| Crystal | Space group | Method | Result |
|---|---|---|---|
| Rb2KAg9Au6 | P6/mmm, #191 | r²SCAN | conventional cell volume 399.1 Å³; number of formula units Z 1 |
| Cs2MgBrCl3 | Pnma | HSEsol | conventional cell volume 1000 Å³; number of formula units Z 4 |
| Zr2Ni | I4/mcm, #140 | GGA-PBEsol | conventional cell volume 212.2 Å³; number of formula units Z 4 |
| full-Heusler Sr2AuBi | - | r2SCAN+rVV10 | conventional cell volume (16 atoms) 496.2 Å³ |
| Mg3S2Se | P-4m2, #115 | r²SCAN | conventional cell volume (Z = 2) 284.7 Å³ |
| Fe3W7N12 | C2/m, #12 | GGA-PBEsol | conventional cell volume (Z = 2) 438.7 Å³ |
| Sr2MoO5 | P1, #1 | r²SCAN | conventional cell volume 525.8 Å³; number of formula units Z 4; volume per atom 16.43 Å³ |
| Pb4GeTe5 | I4/mmm, #139 | GFN1-xTB (tight binding) | conventional cell volume 567.4 Å³; number of formula units Z 2 |
| t-sodium tetrathiophosphate | - | revTPSS | conventional cell volume (Z = 2) 344.3 Å³ |
| ZrTi3O2S2 | P3m1, #156 | HSE | conventional cell volume 100.8 Å³; number of formula units Z 1; volume per atom 12.60 Å³ |
| BeZn3Se4 | Pm, #6 | vdW-DF2 | conventional cell volume 189.3 Å³; number of formula units Z 1 |
| lanthanum carbide (LaC2) | Fm-3m, #225 | r2SCAN-L | conventional cell volume (Z = 4) 215.5 Å³ |
| FeSnAs | P4/nmm, #129 | r2SCAN+rVV10 | conventional cell volume 1524 Å³; number of formula units Z 26; volume per atom 19.54 Å³ |
| Pt3Ni3Pb2 | P-4m2, #115 | vdW-DF-C09 | conventional cell volume 123.6 Å³; number of formula units Z 1 |
| hexagonal tantalum disilicide | - | SevenNet-0 (machine-learned potential) | conventional cell volume (Z = 3) 132.1 Å³ |
| YTa2O5N | Pc, #7 | HSEsol | conventional cell volume (72 atoms) 860.4 Å³; volume per atom 11.95 Å³ |